Calculated properties

formula, symmetry, case, theory, third-order force as a percentage of the second-order force for classical thermal displacements
monoclinic Sr2BN2I, P2_1/m, at 600 K, r²SCAN, 25